Simulation summary

We ran HSE on ordered Ba₀.₅Ca₀.₅TiO₃ (Pmm2, orthorhombic) ((100)-plane biaxial strain: +2.4%, cell clamped out of plane) and found that its mean distance to the nearest neighbour is 1.999 Å, its shortest distance from Ca to its first shell of neighbours is 2.354 Å and its longest distance from Ca to its first shell of neighbours is 3.037 Å.
We ran GGA-PBEsol on Cr₃Nb₃Ge₂ (R32, rhombohedral) and found that its formation energy is -0.21 eV/atom.
When AlAg₃CuTi (Amm2, orthorhombic) is calculated with r²SCAN, the formation energy is -0.03 eV/atom.
We ran r²SCAN on Au₂RuSc₃ (P4/mmm, tetragonal) and found that its states at the Fermi level is 0.56 per eV per atom.